First-principles data

Task: estimate the r2SCAN+rVV10 result for Ac2TlSb4 (space group P-4m2).
Answer: conventional cell volume (7 atoms) 234.1 Å³

Task: estimate the r2SCAN+U result for NaSnMoF6 (space group P-31c).
Answer: conventional cell volume (Z = 2) 278.3 Å³ and volume per atom 15.46 Å³

Task: estimate the r²SCAN result for Li2MoO4 (space group I-4).
Answer: conventional cell volume (14 atoms) 185.9 Å³

Q: What does TPSS give for TiAg3 (space group Pm-3m)?
A: The conventional cell volume (4 atoms) is 69.74 Å³.

Q: What does HSE06 give for BaGa2Te4 (space group Cccm)?
A: The conventional cell volume (28 atoms) is 1007 Å³.

Q: What does PBEsol give for Mg2TaN3 (space group Cmc2_1)?
A: The conventional cell volume is 314.8 Å³ and the number of formula units Z is 4.

Q: What does HSE06 give for PbBiO2I (space group Cmcm)?
A: The conventional cell volume (20 atoms) is 456.6 Å³ and the volume per atom is 22.83 Å³.

Q: What does r2SCAN+rVV10 give for Zr2CO2 (space group P-3m1)?
A: The conventional cell volume (Z = 16) is 948.0 Å³.

Q: What does r²SCAN give for Mo15N16 (space group Cm)?
A: The conventional cell volume (62 atoms) is 634.3 Å³.

Q: What does HSE06 give for Rb3AgO (space group Pm-3m)?
A: The conventional cell volume (Z = 1) is 178.1 Å³.

Task: estimate the GAM result for Ga6AlInAs6Sb2 (space group Pm).
Answer: conventional cell volume 433.7 Å³, number of atoms in the cell 16 and volume per atom 27.11 Å³

Task: estimate the GFN1-xTB (tight binding) result for InGa3P2As2 (space group P-4m2).
Answer: conventional cell volume (8 atoms) 190.3 Å³

Task: estimate the HSE06 result for Ag2GeS3 (space group Cmc2_1).
Answer: conventional cell volume 545.8 Å³ and number of atoms in the cell 24

Q: What does r²SCAN give for Cu3Au-type MnPt3?
A: The conventional cell volume (4 atoms) is 59.87 Å³ and the volume per atom is 14.97 Å³.

Q: What does HSE06 give for SnSi2Ge3 (space group Imm2)?
A: The conventional cell volume is 282.5 Å³ and the number of atoms in the cell is 12.

Q: What does PET-MAD-S 1.6 (machine-learned potential) give for CrB-type ZrSi?
A: The conventional cell volume (8 atoms) is 141.5 Å³.

Task: estimate the r2SCAN+rVV10 result for BaAcTe2F3 (space group P4mm).
Answer: conventional cell volume (7 atoms) 172.5 Å³

Task: estimate the vdW-DF3-opt1 result for TiNb2S2Se4 (space group P3m1).
Answer: conventional cell volume (9 atoms) 190.0 Å³

Q: What does LDA give for Cd2SSe (space group P4/mmm)?
A: The conventional cell volume is 82.05 Å³ and the number of formula units Z is 1.

Task: estimate the PBE+D3 result for Au2HfAl (space group Fm-3m).
Answer: conventional cell volume (16 atoms) 281.0 Å³ and volume per atom 17.56 Å³

Task: estimate the HSE06 result for RhBiS (space group P2_13).
Answer: conventional cell volume 230.9 Å³ and number of atoms in the cell 12

Task: estimate the r²SCAN result for AuIrS2 (space group R-3m).
Answer: conventional cell volume (hexagonal axes) 231.4 Å³, number of atoms in the cell 12 and volume per atom 19.28 Å³

Q: What does r²SCAN give for Mn5Co6Ge (space group Immm)?
A: The conventional cell volume (Z = 2) is 275.3 Å³.

Task: estimate the PBEsol result for V5W3 (space group P4/mmm).
Answer: conventional cell volume (8 atoms) 111.2 Å³

Q: What does r²SCAN give for Ti7Ge (space group P-6m2)?
A: The conventional cell volume is 398.9 Å³ and the number of atoms in the cell is 24.

Task: estimate the GFN1-xTB (tight binding) result for TiO2-II.
Answer: conventional cell volume 110.0 Å³ and number of formula units Z 4

Task: estimate the PET-MAD-S 1.6 (machine-learned potential) result for BeSnAs2 (space group R3m).
Answer: conventional cell volume (hexagonal axes) 270.2 Å³ and number of formula units Z 3

Q: What does r²SCAN give for Fe2Rh6Ir (space group C2/m)?
A: The conventional cell volume (18 atoms) is 244.1 Å³.

Task: estimate the r²SCAN result for TlCuTiTe3 (space group P2_1/m).
Answer: conventional cell volume 334.8 Å³, number of atoms in the cell 12 and volume per atom 27.90 Å³

Q: What does HSE06 give for Ca3Al2As4 (space group C2/c)?
A: The conventional cell volume (Z = 4) is 874.1 Å³ and the volume per atom is 24.28 Å³.

Task: estimate the EAM (force field) result for Co4Ni3Cu (space group Pmmm).
Answer: conventional cell volume 89.02 Å³, number of atoms in the cell 8 and volume per atom 11.13 Å³

Task: estimate the PBEsol result for cubic Cs2AgBiBr6.
Answer: conventional cell volume (Z = 4) 1403 Å³